formula; symmetry; method; N(E_F) [per eV per atom]
Hf₂IrB₂; P4/mbm; DFT-r2SCAN; 0.34